crystal, space group, functional, result
monoclinic boron sulfide, -, LAK, unit-cell volume (Z = 8) 832.0 Å³
Al3Ir2La, P6/mmm, vdW-DF3-opt1, unit-cell volume 107.6 Å³; number of formula units Z 1
Hg2STe2Zn, P3m1, PBE, unit-cell volume (6 atoms) 186.0 Å³
AgAlO8Se2, C2/m, r²SCAN, unit-cell volume (Z = 2) 310.8 Å³; volume per atom 12.95 Å³
O6PuRuSr2, I4/m, r²SCAN, unit-cell volume 277.4 Å³; number of formula units Z 2
In2LaN5Sc2, Imm2, r²SCAN, unit-cell volume (Z = 2) 266.6 Å³
C14H18Br2I2N2, P-1, LDA, unit-cell volume 426.1 Å³; number of formula units Z 1
YSc2InN4, I-4m2, r²SCAN, unit-cell volume 201.0 Å³; number of atoms in the cell 16